With PBE, we obtain for CsLiF₂ (P4/mmm, no. 123) a cell volume of 88.14 Å³ and a number of formula units Z of 1.
Calculations on ScOsB₂ (Pnma, no. 62) with r2SCAN yield a cell volume of 180.2 Å³ and a number of formula units Z of 4.
Calculations on BaMg₃Al₂Nb₂O₁₂ (I4mm, no. 107) with SevenNet-l3i5 (machine-learned potential) yield a cell volume (Z = 2) of 549.1 Å³.
Calculations on MgZrCSe (P3m1) with vdW-DF yield a cell volume (Z = 1) of 93.49 Å³.
With r2SCAN+rVV10, we obtain for Pb₂O(OH)I (C2/m, no. 12) a cell volume (24 atoms) of 597.8 Å³ and a volume per atom of 24.91 Å³.
With vdW-DF2, we obtain for tetradymite (Bi2Te2S) (R-3m) a cell volume (hexagonal axes) of 543.7 Å³ and a number of formula units Z of 3.
Calculations on PaTa₈V₇O₄₀ (Cm, no. 8) with r2SCANh yield a cell volume (112 atoms) of 1818 Å³.
Calculations on Rb₄Au₄Se₃S (Imm2, no. 44) with PET-OMAD-S (machine-learned potential) yield a cell volume of 750.2 Å³ and a number of atoms in the cell of 24.
With r2SCAN, we obtain for Mn₂Pt₆B (Fm3̄m, no. 225) a cell volume of 524.5 Å³ and a number of formula units Z of 4.
With r2SCAN, we obtain for YRu12B6 (R-3m) a cell volume (hexagonal axes, 57 atoms) of 702.2 Å³.
With PBEsol, we obtain for SrAuAg (C2/m) a cell volume of 288.9 Å³, a number of formula units Z of 4 and a volume per atom of 24.08 Å³.
Calculations on SrCO₃ (R3m, no. 160) with PBEsol yield a cell volume (hexagonal axes) of 189.8 Å³ and a number of atoms in the cell of 15.
With r2SCAN, we obtain for Li₂MoO₄ (I4/mmm, no. 139) a cell volume of 469.8 Å³ and a number of formula units Z of 4.
With MACE-MPA-0 (machine-learned potential), we obtain for Cd₃SSe₂ (Cc, no. 9) a cell volume (24 atoms) of 692.7 Å³.
Calculations on Ba₂CaSeO₆ (Fm3̄m, no. 225) with PBEsol yield a cell volume of 544.8 Å³, a number of formula units Z of 4 and a volume per atom of 13.62 Å³.
Calculations on CrFeRu₂ (P4/mmm, no. 123) with r2SCAN yield a cell volume (Z = 1) of 52.08 Å³.
Calculations on Mg₄IrAuSn₂ (P6̄m2, no. 187) with PET-OMAD-S (machine-learned potential) yield a cell volume of 158.0 Å³ and a number of atoms in the cell of 8.
Calculations on In3Al2As3Sb2 (R3m) with PET-OMat-S (machine-learned potential) yield a cell volume (hexagonal axes) of 893.9 Å³ and a number of formula units Z of 3.
With r2SCAN, we obtain for Li₂MgGeO₄ (Pc, no. 7) a cell volume of 173.6 Å³ and a number of formula units Z of 2.
With PBEsol, we obtain for VNi₃Se₄ (P4̄2m, no. 111) a cell volume of 146.0 Å³, a number of atoms in the cell of 8 and a volume per atom of 18.25 Å³.
With optB88-vdW, we obtain for Hf2PtPd (Cmmm) a cell volume of 146.1 Å³, a number of atoms in the cell of 8 and a volume per atom of 18.27 Å³.
With r2SCAN, we obtain for W₃MnB₃ (Cmcm, no. 63) a cell volume (28 atoms) of 292.6 Å³.
With MACE-MPA-0+D3(BJ) (machine-learned potential), we obtain for Lu2Si2O7 (C2/m) a cell volume (Z = 2) of 275.5 Å³.
With r2SCAN, we obtain for fcc Fe (Fm-3m) (remark: not the ground state; doubtful) a cell volume of 48.72 Å³ and a number of atoms in the cell of 4.
With revTPSS, we obtain for stannite-type Cu₂ZnGeSe₄ a cell volume (Z = 2) of 348.8 Å³.
With MACE-MPA-0 (machine-learned potential), we obtain for AlSb (P4/mmm, no. 123) a cell volume (Z = 2) of 103.3 Å³ and a volume per atom of 25.83 Å³.
With r2SCAN, we obtain for BaSr3Ag4P2As2 (Cm) a cell volume (24 atoms) of 596.8 Å³.
With r2SCAN, we obtain for Mg₂AlNbO₆ (R32, no. 155) a cell volume (hexagonal axes) of 610.8 Å³ and a number of formula units Z of 6.
Calculations on Ag₃Zn₆Ga₂BO₁₂ (I222, no. 23) with SOGGA11 yield a cell volume of 590.1 Å³ and a number of atoms in the cell of 48.
Calculations on Y₉C₄OI₈ (Pmmn, no. 59) with r2SCAN+rVV10 yield a cell volume of 1206 Å³ and a number of atoms in the cell of 44.
Calculations on Zr₃Te₄S₂ (P3m1, no. 156) with r2SCAN+rVV10 yield a cell volume (Z = 1) of 254.1 Å³.
With r2SCAN+rVV10, we obtain for CaZn2P2 (P-3m1) a cell volume of 93.95 Å³ and a number of atoms in the cell of 5.